1. Ca5Si2Bi [Fmmm], neutral native calcium interstitial (Ca(i)), simulation box of 32 atoms: DFT (PBEsol) (remark: doubtful: the average over energy may be far from the value at the Fermi level itself, and can even change the other way) density of states within about 0.4 eV of the Fermi level 0.479 states/eV per atom
2. LaPt3Al2 [P6/mmm]: DFT (r2SCAN) density of states within about 0.4 eV of the Fermi level 0.404 states/eV per atom
3. A15 V3Pt [Pm-3n], zirconium substituting for vanadium (Zr(V)), sublattice concentration 1/24: hybrid DFT (HSE06) density of states within about 0.4 eV of the Fermi level 0.746 states/eV per atom
4. ZrPtSi [P6_3mc], copper substituting for platinum (CuPt), sublattice concentration 1/12: DFT (r2SCAN) density of states within about 0.4 eV of the Fermi level 0.279 states/eV per atom
5. MoS3 (molybdenum(VI) sulfide) [Imma]: HISS density of states within about 0.4 eV of the Fermi level 0.452 states/eV per atom
6. Fe2RuCo3Ga6 [C2/m]: DFT (PBEsol) density of states within about 0.4 eV of the Fermi level 0.891 states/eV per atom, shear modulus (Hill average) 97.92 GPa, Young's modulus (Hill average) 253.2 GPa, highest zone-centre vibration of the computed cell 311.8 cm⁻¹, largest spin moment on one atom 0.170 μB, Poisson's ratio (Hill average) 0.293
7. ordered Hf0.5Ti0.5B2 [P6/mmm], 1:1 superlattice: DFT (r2SCAN) (remark: doubtful: the average over energy may be far from the value at the Fermi level itself, and can even change the other way) density of states within about 0.4 eV of the Fermi level 0.121 states/eV per atom
8. TaNb6Pd [I4/mmm]: BEEF-vdW density of states within about 0.4 eV of the Fermi level 0.944 states/eV per atom
9. ZrBi2 [Pnma]: DFT (PBEsol) density of states within about 0.4 eV of the Fermi level 0.377 states/eV per atom
10. TiNi3 [Fmmm]: DFT (PBEsol) density of states within about 0.4 eV of the Fermi level 0.965 states/eV per atom
11. WV2Re2Al [Imm2], 1:1 superlattice: DFT (PBEsol) density of states within about 0.4 eV of the Fermi level 0.645 states/eV per atom
12. W2B (tungsten hemiboride) [I4/mcm]: TM density of states within about 0.4 eV of the Fermi level 0.536 states/eV per atom